orthorhombic FeNiB2 [Pmn21, #31] | SevenNet-0 (machine-learned potential) | volume of the conventional unit cell: 64.22 Å³ | number of formula units Z: 2 | volume per atom: 8.027 Å³
trigonal SrBi2O6 [P-31m, #162] | WC | volume of the conventional unit cell (Z = 1): 148.6 Å³ | volume per atom: 16.51 Å³
trigonal PbCdSnS3 [P3m1, #156] | HSE06 | volume of the conventional unit cell (6 atoms): 142.5 Å³ | volume per atom: 23.76 Å³
α-VIr [Cmmm] | r²SCAN | volume of the conventional unit cell (Z = 4): 108.7 Å³